DFT results

rhombohedral VNiSi₄ (R-3m, rhombohedral) by PET-OMat-S (machine-learned potential) -> unit cell volume (hexagonal axes) 254.7 Å³, number of atoms in the cell 18
monoclinic ZrTi₂O (Cc, monoclinic) by DFT (r2SCAN) -> volume of the conventional unit cell (16 atoms) 241.3 Å³, volume per atom 15.08 Å³
orthorhombic K₂PbPCl (Cmmm, orthorhombic) by DFT (LDA) -> volume of the conventional unit cell (10 atoms) 306.4 Å³, volume per atom 30.64 Å³
trigonal MgSnN₂ (magnesium tin nitride) (P3m1, trigonal) by DFT (r2SCAN) -> cell volume (4 atoms) 56.15 Å³
rhombohedral TiVC₂ (R-3m, rhombohedral) by WC -> conventional cell volume (hexagonal axes) 225.7 Å³, number of atoms in the cell 24, volume per atom 9.403 Å³
beta-uranyl sulphate by DFT (r2SCAN) -> cell volume V 514.9 Å³, number of atoms in the cell 32, volume per atom 16.09 Å³
TlAgCu2F8 (I422) by r²SCAN+U -> conventional cell volume (Z = 2) 306.5 Å³, volume per atom 12.77 Å³
trigonal ZnHg₂STe₂ (P3m1, trigonal) by vdW-DF-cx -> cell volume V (6 atoms) 180.4 Å³, volume per atom 30.07 Å³
orthorhombic Mn₃PtB₂ (Amm2, orthorhombic) by DFT (r2SCAN) -> volume of the unit cell (12 atoms) 135.4 Å³
epsilon-dititanium nitride by DFT-PBE -> volume of the unit cell (Z = 2) 74.50 Å³
Zr8ON7 (Fm-3m) by DFT (r2SCAN) -> conventional cell volume (Z = 4) 773.8 Å³
GeTiO4 (Cmmm) by SCAN -> volume of the conventional unit cell 119.3 Å³, number of atoms in the cell 12, volume per atom 9.939 Å³
tetragonal MgTaN₂ (I4₁/amd, tetragonal) by DFT (r2SCAN) -> volume of the conventional unit cell (16 atoms) 162.6 Å³
cubic AlN (aluminium nitride) (Fm-3m, cubic) by DFT (r2SCAN) -> unit-cell volume (8 atoms) 65.64 Å³
orthorhombic AcSbO₂Se (Cmcm, orthorhombic) by DFT (r2SCAN) -> cell volume 396.2 Å³, number of atoms in the cell 20, volume per atom 19.81 Å³
cubic PdNi₅Te₈ (F-43m, cubic) by DFT (r2SCAN) -> unit cell volume (Z = 4) 1248 Å³
Ca3Cu2O5 (Immm) by DFT (r2SCAN) -> unit cell volume 242.0 Å³, number of atoms in the cell 20
trigonal CsK₂Ho(PO₄)₂ (P-3m1, trigonal) by DFT (r2SCAN) -> unit-cell volume (14 atoms) 219.8 Å³
monoclinic Cr₂VSe₄ (C2/m, monoclinic) by DFT (r2SCAN) -> unit cell volume 274.5 Å³, number of formula units Z 2
monoclinic AgAlSe₂O₈ (C2/m, monoclinic) by hybrid DFT (HSE06) -> cell volume 332.1 Å³, number of formula units Z 2
rhombohedral Ti₂Pt₂GeSi (R3m, rhombohedral) by DFT-PBEsol -> unit cell volume (hexagonal axes) 305.3 Å³, number of atoms in the cell 18
orthorhombic La₄AuTe₃ (Cmmm, orthorhombic) by r²SCAN+rVV10 -> unit-cell volume (Z = 2) 528.5 Å³
spinel zinc aluminum selenide by DFT (r2SCAN) -> conventional cell volume (Z = 8) 1189 Å³
triclinic Ca₂LaYMg₂Ta₂O₁₂ (P1, triclinic) by DFT (r2SCAN) -> volume of the conventional unit cell (20 atoms) 241.4 Å³